DFT results

crystal & space group & system & theory & a-axis κ$_{ph}$ within one 100 nm crystallite [W/m-K] & phonon thermal conductivity in the b direction inside one 100 nm grain [W/m-K] & lattice thermal conductivity along the c axis within a single 100 nm grain [W/m-K] \\
\hline
Ca$_{4}$VF$_{10}$ & C2/m & at a temperature of 300 K & r²SCAN+U & 3.1 & 3.5 & 3.8 \\